compound  symmetry  method  remark  result
ScGeO3  P-31m  DFT-HSE06  -  cell volume (10 atoms) 139.9 Å³; volume per atom 13.99 Å³
BiHfInSe  Cm  r2SCAN+rVV10  -  unit cell volume 4043 Å³; number of atoms in the cell 160; volume per atom 25.27 Å³
AgMgO2PS2  C2  MACE-MPA-0 (machine-learned potential)  -  volume of the unit cell 270.7 Å³; number of atoms in the cell 14; volume per atom 19.34 Å³
InAlPAs  Pmm2  DFT-PBEsol  -  volume of the conventional unit cell (4 atoms) 96.10 Å³
Nb5Ge  Cmmm  r2SCAN+SOC  -  conventional cell volume 209.7 Å³; number of formula units Z 2
CoPt7  I4/mmm  MEAM (force field)  not the ground state  cell volume V 235.4 Å³; number of formula units Z 2; volume per atom 14.71 Å³
Mg2Mn2S3Te  R3m  DFT-PBEsol  -  unit cell volume (hexagonal axes, 24 atoms) 580.1 Å³; volume per atom 24.17 Å³
Hf3TaWC5  Imm2  PET-MAD-S 1.6 (machine-learned potential)  -  volume of the unit cell (Z = 2) 232.5 Å³; volume per atom 11.62 Å³
alpha-cristobalite SiO2  P41212  r2SCAN-L  -  unit cell volume 166.3 Å³; number of formula units Z 4; volume per atom 13.86 Å³
TaW2MoSi8  Cmmm  DFT-PBEsol  -  volume of the conventional unit cell (24 atoms) 325.9 Å³
CaO  P63mc  DFT-r2SCAN  -  volume of the unit cell (Z = 4) 141.1 Å³
TaNi2Al  Immm  DFT-PBEsol  -  unit cell volume (Z = 2) 103.7 Å³; volume per atom 12.97 Å³
Sr3Mn2O8  R-3m  DFT-r2SCAN  -  cell volume (hexagonal axes) 534.3 Å³; number of formula units Z 3
Fe8Ir  I4/mmm  DFT-HSE06  doubtful: it relaxed to a cell whose proportions differ from the given one's by over 8%  conventional cell volume (18 atoms) 234.1 Å³
AsF6NaRb2  Fm-3m  PET-MAD-S 1.6 (machine-learned potential)  -  cell volume (40 atoms) 639.9 Å³
InRh2Sn3  Fmm2  MACE-MPA-0 (machine-learned potential)  -  conventional cell volume (Z = 4) 482.1 Å³